DFT results

Crystal & Space group & Case & Theory & Unrelaxed formation energy [eV] & Change of net moment [μB] \\
\hline
Sc12Fe6Sn & Im-3 & neutral Sc vacancy defect (VSc), scandium chemical potential at its upper limit & r²SCAN & 2.86 & 0.9 \\